DFT results

| Compound | Symmetry | Theory | Unit cell volume (60 atoms) [Å³] |
|---|---|---|---|
| LaIn17Al6O36 | P1 | r2SCAN | 720.0 |